- Be3B2O3N2 in Pmn21: DFT-PBE bulk modulus K 263 GPa
- BAlN2 in P3m1: DFT-PBEsol minimum optical phonon frequency ω_min at the Γ point (imaginary modes negative) 301.7 cm⁻¹